Simulation summary

Ba₂Sr₂P₂O (I4/mmm) / r2SCAN and r2SCAN+rVV10 / highest polar longitudinal optical phonon frequency 387 1/cm
Ba₂Pt₆GeSi (C2/m) / r2SCAN meta-GGA / V_zz(Ba) -4.91 ×10²¹ V/m² / quadrupole asymmetry parameter for barium 0.95 / unsigned quadrupole coupling constant (QCC) of Ba 28.0 MHz / highest ν_NQR(Ba) 16.0 MHz / V_zz(Ge) -8.20 ×10²¹ V/m² / quadrupole asymmetry parameter for germanium 0.21
Nb3VS10 (Pm) / r2SCAN+D3(BJ) / m_h* (harmonic average over directions) 0.387 m_e
WSeS/SnS₂ van der Waals heterostructure / r2SCAN+rVV10 with HSE06 band edges (remark: this method failed a lab check: barrier for holes) / VBO (SnS₂ relative to WSeS) -1.46 eV
Fe7Ge4 (P-6m2) / r2SCAN meta-GGA / ρλ along the worst axis 24.4 ×10⁻¹⁶ Ω m² / current spin polarization 68 %
BaLa3Se4 (Cmmm) / r2SCAN+rVV10 / per-atom electron population of the occupied Ba(5p) states 6.0 / band center ε_5p − E_F of occupied Ba states -14.08 eV / per-atom electron population of the occupied La(5d) states 2.1 / per-atom electron population of the occupied La(4f) states 0.2 / band center ε_4f − E_F of occupied La states -2.42 eV / per-atom electron population of the occupied Se(4p) states 4.7
Ba2Pt6SnP (C2/m) / r2SCAN meta-GGA / mean Bader basin volume V_Bader of Ba 25.5 Å3 / mean Bader basin volume V_Bader of Pt 23.0 Å3 / mean Bader basin volume V_Bader of Sn 19.6 Å3 / mean Bader basin volume V_Bader of P 13.4 Å3
CsMgAs (P4/nmm) / r2SCAN meta-GGA / E_form -0.8 eV atom⁻¹
Ag6TeO6 (R-3), holes / HSE06 with spin–orbit coupling / thermoelectric power (TEP) at 300 K with doping of 1e+18 per cubic centimetre 716 μV K⁻¹ / thermoelectric power (TEP) at 300 K with doping of 1e+19 per cubic centimetre 518 μV K⁻¹ / thermoelectric power (TEP) at 300 K with doping of 1e+20 per cubic centimetre 320 μV K⁻¹ / thermoelectric power (TEP) at 300 K with doping of 1e+21 per cubic centimetre 130 μV K⁻¹
MgV₃O₈ (P2₁/c) / r2SCAN+U / elastic constant C44 62.1 GPa / elastic constant C55 41.7 GPa / elastic constant C66 47.2 GPa / elastic constant C15 -9.8 GPa / elastic constant C25 -22.1 GPa / elastic constant C35 -21.1 GPa
CaRu(PO4)2 (C2/m) / r2SCAN meta-GGA / bulk-to-shear modulus ratio 1.60 / speed of sound (longitudinal) 6.40 km/s / shear wave velocity 3.74 km/s / v_m 4.14 km/s / T_Debye 537 K / minimum lattice thermal conductivity 1.5 W/mK
La₅O₂NS₄ (201) (C2/m), S termination above N, from the bulk band edges / r2SCAN meta-GGA / surface ionization potential 4.7 eV
film of Ag(111) [Fm3̄m] on Sr₃Sn₂O₇(001) [Cmcm], coincidence cell 2 / r2SCAN+rVV10 (remark: this method failed a lab check: work of separation) / ideal work of separation 1.01 J/m²
TaNb₂B₄ (Immm) / r2SCAN meta-GGA / V/N 10 Å^3/atom
SrMg₅Ag₂ (Immm) / r2SCAN meta-GGA / unscreened intraband plasma energy 5.88 eV / minimum Drude plasma frequency over polarization directions 5.63 eV / lowest bulk plasmon energy 9.44 eV / plasmonic figure of merit −ε′/ε″ at 633 nm 1.5 / solar absorptance α_s (opaque) 19 % / VLT (10 nm film) 35 %
aluminum nitride (R3m), absolute temperature 600 K / r2SCAN meta-GGA / wavenumber below which vibrational modes carry 50% of the heat current 215 1/cm / wavenumber below which vibrational modes carry 90% of the heat current 436 1/cm